Task: estimate the PBE+rVV10L result for Ta2Mo3 in No. 166.
Answer: E_form -0.2 eV per atom

Task: estimate the DFT (PBEsol) result for ordered Hf0.5Ti0.5N in No. 123 (superlattice, 1/1 stacking).
Answer: density of states within about 0.4 eV of the Fermi energy 0.401 states/eV per atom, direction-averaged Drude plasma frequency 7.970 eV, in-plane Drude plasma frequency 7.973 eV, intraband plasma frequency ωp (E ∥ c) 7.965 eV, direction-averaged ρλ 6.263 10⁻¹⁶ Ω m² and bulk resistivity × MFP, basal plane 6.281 10⁻¹⁶ Ω m²

Task: estimate the PET-OMAD-S (machine-learned potential) result for NiCu2Zn in No. 123.
Answer: lowest zone-centre optic mode frequency (negative when imaginary) 167.2 cm⁻¹

Task: estimate the DFT (PBE) result for SiGeTeS3 in No. 3 (superlattice, 2/2 stacking) (remark: doubtful).
Answer: direction-averaged hole mass mh (harmonic mean) 1.765 m₀

Task: estimate the DFT (PBEsol) result for ScP2O6F in No. 122.
Answer: magnetic moment 0.0 μB/atom

As measured, HfN (Fm-3m) has a band gap of 0 eV (a metal, no gap).
Q: What does LAK give for hafnium nitride (HfN) in No. 194?
A: The calculated electronic band gap is 0.0 eV.

Task: estimate the r2SCAN meta-GGA result for YMgB8 in No. 65.
Answer: bulk modulus B 164 GPa

Q: What does r2SCAN meta-GGA give for LiCa4Al3N6 in No. 5?
A: The cell volume per atom is 13 Å3/atom.

Q: What does r2SCAN with independent particles and G0W0's gap give for As8O11 in No. 1?
A: The independent-particle electronic dielectric constant is 3.69, the Abbe's number is 24.7, the polarization-dependent absorption edge shift is 0.74 eV and the abs. coeff. (230 nm) is 14.27 per μm.

Q: What does DFT (PBE) give for B3 beryllium selenide?
A: The cell volume per atom is 17 Å3/atom.

Task: estimate the DFT (PBE) result for WSi in No. 221 (remark: without LO-TO splitting).
Answer: highest Γ-point phonon frequency 271 cm⁻¹

Task: estimate the r2SCAN+U result for Fe2VO5F in Cc.
Answer: calculated density 4.63 g/cm3 and energy relative to the most stable decomposition products 56 meV/atom

Q: What does PET-OMAD-S (machine-learned potential) give for ordered Zn0.25Cd0.75Se in No. 8?
A: The cell volume per atom is 27 Å3/atom.

Task: estimate the DFT (PBEsol) result for WC-type ruthenium monoboride.
Answer: ρ(300 K) for 8 nm × 8 nm wire 10.8 μΩ cm

Q: What does DFT (PBEsol) give for Ta2MoOs in Fm-3m?
A: The calculated density is 16.87 g/cm3 and the DOS at the Fermi level is 0.277 per eV per atom.

Task: estimate the r2SCAN meta-GGA result for TlCu4Se3 in No. 123.
Answer: shear modulus G 17 GPa and modulus of elasticity in tension 47 GPa